NaMnGe2Cl8 in P-1 by r2SCAN+U+rVV10 shifted to the HSE06 gap → index of refraction at 32° to the b-axis for a wavelength of 589 nm 1.26, index of refraction at 37° to the a-axis for a wavelength of 589 nm 1.78, n (λ = 589 nm, E at 18° to c) 1.96
LuSeI in Pmmn, no. 59 by r2SCAN+rVV10 shifted to the HSE06 gap → refractive index n along [100] at λ = 589 nm 2.48, n (E ∥ b, λ = 589 nm) 2.48, refractive index n_c at 589 nm 2.34